Simulation summary

crystal, symmetry, functional, remark, result
silicon phosphide (SiP), C2/m, PET-MAD-S 1.6+D3(BJ) (machine-learned potential), -, unit cell volume 482.4 Å³; number of formula units Z 12
Ta₂NO₇, P1̄, r²SCAN+rVV10, -, unit cell volume 1064 Å³; number of atoms in the cell 80
Na₂WTcO₆, P2₁/c, r²SCAN+rVV10, -, unit cell volume 221.8 Å³; number of atoms in the cell 20
Nb₂CuAl₃, R3̄m, r2SCAN, -, "unit cell volume (hexagonal axes, Z = 3) 270.8 Å³"
As4Te5Se, Cm, r²SCAN+rVV10, -, unit cell volume 552.2 Å³; number of formula units Z 2; volume per atom 27.61 Å³
CdNiGe₂O₆, C2/c, r²SCAN+U, -, unit cell volume 468.8 Å³; number of atoms in the cell 40
cubic nickel oxide, -, rVV10, not the ground state, unit cell volume (8 atoms) 76.51 Å³; volume per atom 9.564 Å³
K₂NaYCl₆, R3̄, PET-MAD-S 1.6+D3(BJ) (machine-learned potential), -, unit cell volume (hexagonal axes) 843.9 Å³; number of formula units Z 3
RhAl₃, P6₃/mmc, r²SCAN+D3(BJ), -, unit cell volume 119.7 Å³; number of formula units Z 2; volume per atom 14.97 Å³
Y₄Hf₃Ti₃O₁₈, Cm, MACE-MPA-0 (machine-learned potential), -, unit cell volume (56 atoms) 745.9 Å³
NaAgF4, I4/mcm, r2SCAN, -, unit cell volume 314.4 Å³; number of atoms in the cell 24; volume per atom 13.10 Å³
wurtzite beryllium sulfide, P6₃mc, PET-MAD-S 1.6 (machine-learned potential), -, unit cell volume (Z = 2) 57.88 Å³
V₅O₁₂, P2₁/c, r²SCAN+U, -, unit cell volume (Z = 4) 1000 Å³; volume per atom 14.71 Å³
Y₁₀PN, P2/m, PET-OMAD-S (machine-learned potential), -, unit cell volume (Z = 1) 331.4 Å³
LaAg₂, Imma, PBE, -, unit cell volume 298.7 Å³; number of atoms in the cell 12
NaFePO4, Pnma, r²SCAN+U, -, unit cell volume 310.8 Å³; number of formula units Z 4